DFT results

Ba₂Sr₂Ga₃Al₃O₁₂Te [P23]; r2SCAN meta-GGA; unit-cell volume 891.9 Å³; number of atoms in the cell 46